Calculated properties

RuNbZrC in P-6m2, #187 by PET-MAD-S 1.6 (machine-learned potential) => volume of the conventional unit cell 117.5 Å³, number of atoms in the cell 8